formula; space group; functional; width of the photon-energy range with hyperbolic dispersion [eV]; mean imaginary dielectric constant ε₂ due to interband transitions at wavelengths of 800 to 2500 nm
CaCuGe3; I4mm; r2SCAN meta-GGA; 0.00; 31
Ag2BiZn; P4/mmm; r2SCAN meta-GGA; 0.00; 50
Au3Mg2Sr; Cmcm; r2SCAN meta-GGA; 0.00; 40
AlBaCa2; P4/mmm; r2SCAN meta-GGA; 0.14; 28
Cu2PtGa; P4/mmm; r2SCAN meta-GGA; 0.00; 29
Ag4AuBa2Zn3; P-4m2; r2SCAN meta-GGA; 0.00; 33
Eu3Pd2; R-3; r2SCAN meta-GGA; 0.00; 30
HfMg2N6Ta3; C2/m; r2SCAN meta-GGA; 0.85; 22
CuPt6Zn10; P-31m; r2SCAN meta-GGA; 0.00; 51
Pd3Zn2In2; C2/m; r2SCAN meta-GGA; 0.00; 24
Ni12GaAs3; P4/mmm; r2SCAN meta-GGA; 0.00; 48
In5NiPdSr; Imm2; r2SCAN meta-GGA; 0.00; 42